Simulation summary

Formula; Symmetry; System; Method; Result
delafossite CuFeO2; R-3m, rhombohedral; -; PBEsol+DMFT; "largest lasting moment of a d shell in the paramagnet 4.741 μB; largest instantaneous moment of a d shell 4.765 μB"
Zr2Fe3Si; P63/mmc, hexagonal; Hf substitutional on Zr, dopant: Hf, 25%; PBEsol+DMFT; "largest lasting moment of a d shell in the paramagnet 0.889 μB; largest instantaneous moment of a d shell 1.940 μB"
Co2NiAg3; P3m1, trigonal; -; PBEsol+DMFT; "largest lasting moment of a d shell in the paramagnet 1.575 μB; largest instantaneous moment of a d shell 1.849 μB"
Ni6PdCo; P4/mmm, tetragonal; -; PBEsol+DMFT; "largest lasting moment of a d shell in the paramagnet 1.419 μB; largest instantaneous moment of a d shell 1.807 μB; mass enhancement of the quasiparticles 2.768"
ZrNi2Si2; I4/mmm, tetragonal; +1% (001) biaxial strain; PBEsol+DMFT; "largest lasting moment of a d shell in the paramagnet 0.048 μB; largest instantaneous moment of a d shell 0.965 μB; mass enhancement of the quasiparticles 1.134"
rhombohedral LaFeO3; R-3c, rhombohedral; at 2.5 GPa; PBEsol+DMFT; "largest lasting moment of a d shell in the paramagnet 4.625 μB; largest instantaneous moment of a d shell 4.658 μB"
L12 Fe3Pt; Pm-3m, cubic; +4.5% uniaxial deformation along [110], cell otherwise fixed; PBEsol+DMFT; "largest lasting moment of a d shell in the paramagnet 2.491 μB; largest instantaneous moment of a d shell 2.759 μB"
Sr2IrCoSi2; P-4m2, tetragonal; -; PBEsol+DMFT; "largest lasting moment of a d shell in the paramagnet 0.086 μB; largest instantaneous moment of a d shell 1.350 μB; mass enhancement of the quasiparticles 1.076"
CaRuO4; I41/a, tetragonal; -; PBEsol+DMFT; "largest lasting moment of a d shell in the paramagnet 1.245 μB; largest instantaneous moment of a d shell 1.936 μB"
CaZr2Mo; P4/mmm, tetragonal; -; PBEsol+DMFT; "largest lasting moment of a d shell in the paramagnet 0.098 μB; largest instantaneous moment of a d shell 1.718 μB; mass enhancement of the quasiparticles 1.036"
Fe4CoNiB4; C2/m; -; PBEsol+DMFT; "largest lasting moment of a d shell in the paramagnet 1.190 μB; largest instantaneous moment of a d shell 1.985 μB; mass enhancement of the quasiparticles 3.402"
MnB4; Immm, orthorhombic; -; PBEsol+DMFT; "largest lasting moment of a d shell in the paramagnet 0.449 μB; largest instantaneous moment of a d shell 1.800 μB; mass enhancement of the quasiparticles 1.967"